We ran r²SCAN on Co1 Ge1 Ta1 (space group Pnma, #62) and found that its solar absorptance of an opaque sample is 45 %, its VLT (10 nm film) is 20 %, its width of the hyperbolic region is 0.00 eV and its average interband ε₂ between 800 and 2500 nm is 38.
When As1 N1 Np2 O1 (space group P3m1, #156) is calculated with r²SCAN, the solar absorptance of an opaque sample is 59 %, the VLT (10 nm film) is 36 %, the width of the hyperbolic region is 0.00 eV and the average interband ε₂ between 800 and 2500 nm is 13.
When Co2 O5 P1 (space group I41/amd, #141) is calculated with r²SCAN+U, the solar absorptance of an opaque sample is 80 %, the VLT (10 nm film) is 92 %, the width of the hyperbolic region is 0.21 eV and the average interband ε₂ between 800 and 2500 nm is 5.6.
When Li2ZrSnSe4 (space group P2/m) is calculated with r²SCAN, the solar absorptance of an opaque sample is 67 %, the VLT (10 nm film) is 63 %, the width of the hyperbolic region is 0.00 eV and the average interband ε₂ between 800 and 2500 nm is 2.8.
When Ca3 Ge3 Zn2 (space group Cmcm, #63) is calculated with r²SCAN, the solar absorptance of an opaque sample is 49 %, the VLT (10 nm film) is 17 %, the width of the hyperbolic region is 0.00 eV and the average interband ε₂ between 800 and 2500 nm is 14.
We ran r²SCAN+rVV10 on Cd1 Sb2 Sn1 (space group I-42d, #122) and found that its solar absorptance of an opaque sample is 58 %, its VLT (10 nm film) is 37 %, its width of the hyperbolic region is 0.00 eV and its average interband ε₂ between 800 and 2500 nm is 7.6.
When TiAsSe (space group Immm) is calculated with r²SCAN, the solar absorptance of an opaque sample is 48 %, the VLT (10 nm film) is 22 %, the width of the hyperbolic region is 0.00 eV and the average interband ε₂ between 800 and 2500 nm is 21.
We ran r²SCAN on Ag1 In1 Se2 (space group R-3m, #166) and found that its solar absorptance of an opaque sample is 67 %, its VLT (10 nm film) is 50 %, its width of the hyperbolic region is 0.00 eV and its average interband ε₂ between 800 and 2500 nm is 1.8.
When As1 Bi1 In2 (space group I-42d, #122) is calculated with r²SCAN+rVV10, the solar absorptance of an opaque sample is 58 %, the VLT (10 nm film) is 34 %, the width of the hyperbolic region is 0.00 eV and the average interband ε₂ between 800 and 2500 nm is 7.4.